DFT results

| crystal | symmetry | theory | result |
|---|---|---|---|
| PbGeP2 | I-42d | MS-B86bl | volume of the conventional unit cell 386.1 Å³; number of formula units Z 4 |
| Au4NCl | I-4m2 | PBEsol | unit-cell volume (12 atoms) 214.1 Å³; volume per atom 17.84 Å³ |
| YTeO3Br | Pnma | r2SCAN | cell volume 488.9 Å³; number of atoms in the cell 24; volume per atom 20.37 Å³ |
| Ni2In-type strontium fluoride | P63/mmc | LDA | cell volume V 78.10 Å³; number of formula units Z 2 |
| Ag7MgAu4Pt4 | R3m | PBEsol | cell volume V (hexagonal axes) 775.1 Å³; number of atoms in the cell 48; volume per atom 16.15 Å³ |
| bismuth oxyselenide | I4/mmm | SevenNet-l3i5+D3(BJ) (machine-learned potential) | unit-cell volume 184.4 Å³; number of formula units Z 2 |
| Cu2SiSe3 | Cmc21 | MACE-MPA-0 (machine-learned potential) | cell volume V 511.6 Å³; number of formula units Z 4 |
| RhAs | Pnma | r2SCAN | cell volume V (8 atoms) 124.9 Å³ |
| MgZr2In5 | I4/mmm | r2SCAN | unit cell volume 349.8 Å³; number of formula units Z 2 |
| Mo2VSc | P2/m | PET-MAD-S 1.6 (machine-learned potential) | unit cell volume 64.72 Å³; number of formula units Z 1; volume per atom 16.18 Å³ |
| AlIn2PSb2 | P1 | LDA | cell volume 171.7 Å³; number of atoms in the cell 6; volume per atom 28.62 Å³ |
| Cd2Ni3Pt3 | Pmmm | SevenNet-0 (machine-learned potential) | volume of the conventional unit cell (Z = 1) 118.5 Å³; volume per atom 14.82 Å³ |
| WMo11 | Immm | MACE-MPA-0 (machine-learned potential) | volume of the conventional unit cell 376.5 Å³; number of atoms in the cell 24 |
| Sn2SiC | P-6m2 | LDA | volume of the conventional unit cell 88.34 Å³; number of formula units Z 1 |
| V2W | Fd-3m | PBEsol | conventional cell volume 331.7 Å³; number of formula units Z 8; volume per atom 13.82 Å³ |
| Ca4Te3S | Pm-3m | PET-OMat-S (machine-learned potential) | cell volume 244.8 Å³; number of formula units Z 1; volume per atom 30.60 Å³ |